First-principles data

[r2SCAN+rVV10] BaSrMgAs2 (Cmc21): electron DOS mass mde = 0.47 m0, conduction band effective density of states Nc at 300 K = 8.2e+18 cm⁻³, splitting between the lowest and second-lowest conduction bands = 0.83 eV, effective mass of holes = 0.70 m0, density of states effective mass of holes = 0.90 m0, effective DOS Nv (T = 300 K) = 2.1e+19 cm⁻³
[r2SCAN+U+rVV10] cubic Br6 Cs2 Li1 Mo1 (Fm-3m): electron DOS mass mde = 0.99 m0, conduction band effective density of states Nc at 300 K = 2.5e+19 cm⁻³, energy of the next same-spin conduction band above the lowest conduction band = 0.31 eV, effective mass of holes = 2.3 m0, density of states effective mass of holes = 3.2 m0, effective DOS Nv (T = 300 K) = 1.4e+20 cm⁻³
[r2SCAN meta-GGA] orthorhombic Cs3 F5 (Fdd2): electron DOS mass mde = 15 m0, conduction band effective density of states Nc at 300 K = 1.4e+21 cm⁻³, energy of the next same-spin conduction band above the lowest conduction band = 0.00 eV, effective mass of holes = 27 m0, density of states effective mass of holes = 15 m0, effective DOS Nv (T = 300 K) = 1.5e+21 cm⁻³
[r2SCAN+rVV10] Rb3PrAc2Se6 (C2/m): electron DOS mass mde = 1.1 m0, conduction band effective density of states Nc at 300 K = 2.9e+19 cm⁻³, splitting between the lowest and second-lowest conduction bands = 0.34 eV, effective mass of holes = 1.3 m0, density of states effective mass of holes = 1.9 m0, effective DOS Nv (T = 300 K) = 6.6e+19 cm⁻³